DFT results

formula	symmetry	method	remark	result
TaMn4PtC2	Immm	HSE06	doubtful: it relaxed to a cell whose proportions differ from the given one's by over 8%	volume of the conventional unit cell 210.5 Å³; number of formula units Z 2; volume per atom 13.16 Å³
EuMg2Sb2	P-3m1	r2SCANh	-	cell volume (5 atoms) 148.3 Å³
orthorhombic tridymite (silica)	C222<sub>1</sub>	PBE	-	conventional cell volume (24 atoms) 377.0 Å³
GaAlMn<sub>2</sub>LaC	P4mm	PBEsol	-	unit cell volume (Z = 1) 87.40 Å³
YTlGeS<sub>4</sub>	P2<sub>1</sub>/m	r2SCAN+rVV10	-	unit cell volume (Z = 2) 344.0 Å³; volume per atom 24.57 Å³
CaMgRh2C2	Fmmm	AM05	-	unit cell volume (48 atoms) 705.5 Å³
potassium iodide (KI)	Fm-3m	PBEsol+D3(BJ)	-	unit cell volume 319.5 Å³; number of atoms in the cell 8
cobalt distannide (CoSn<sub>2</sub>)	I4/mcm	r2SCAN	-	unit cell volume (Z = 4) 217.9 Å³; volume per atom 18.16 Å³